DFT results

| crystal | symmetry | method | unit cell volume (hexagonal axes) [Å³] | number of formula units Z |
|---|---|---|---|---|
| tetradymite-type Sb2SeTe2 | R-3m | PBE+D3(BJ) | 445.2 | 3 |